Simulation summary

1. Sr4SbAsO (I4mm): r2SCAN+rVV10 rms displacement of O along c at 298 K 0.123 Å, u_rms,⊥c(O, 298 K) 0.083 Å
2. V₂CP MAX phase: r²SCAN rms displacement of V along c at 298 K 0.051 Å, u_rms,⊥c(V, 298 K) 0.055 Å, rms displacement of C along c at 298 K 0.062 Å, u_rms,⊥c(C, 298 K) 0.058 Å, rms displacement of P along c at 298 K 0.052 Å, u_rms,⊥c(P, 298 K) 0.058 Å
3. BaGdCuTe₃ (Cmcm): r2SCAN+rVV10 square root of the a-axis mean-square displacement of Ba at 298 K 0.096 Å, Ba rms displacement from equilibrium along b, ⟨u_b²⟩^(1/2), at 298 K 0.120 Å, rms displacement of Ba along c at 298 K 0.146 Å, square root of the a-axis mean-square displacement of Gd at 298 K 0.098 Å, Gd rms displacement from equilibrium along b, ⟨u_b²⟩^(1/2), at 298 K 0.110 Å, rms displacement of Gd along c at 298 K 0.101 Å
4. BiCrGeO6 (P42nm): r2SCAN+U rms displacement of Bi along c at 298 K 0.047 Å, u_rms,⊥c(Bi, 298 K) 0.056 Å, rms displacement of Cr along c at 298 K 0.049 Å, u_rms,⊥c(Cr, 298 K) 0.056 Å, rms displacement of Ge along c at 298 K 0.049 Å, u_rms,⊥c(Ge, 298 K) 0.058 Å